DFT results

[DFT (r2SCAN)] FeGaMn₂Pt₄ (space group I4/mmm, no. 139): density = 14.54 g/cm³, energy above competing phases = -1 meV/atom, cohesive energy = 5.23 eV/atom, states at Fermi level = 0.17 per eV per atom
[EAM (force field)] Ag₂Mo (space group Immm, no. 71): shear modulus (Hill average) = 33.52 GPa, Young's modulus (Hill average) = 91.91 GPa, Poisson's ratio (Hill average) = 0.371, longitudinal speed of sound in a polycrystal = 4.050 km/s, transverse speed of sound in a polycrystal = 1.834 km/s, elastic Debye temperature = 238.0 K